Simulation summary

## AlN (F-43m)
full matrix elements in PBEsol, on HSE06's bands results
μ_e from full e–ph matrix elements: 590 cm²/Vs
μ_p (full-matrix-element calculation): 26 cm²/Vs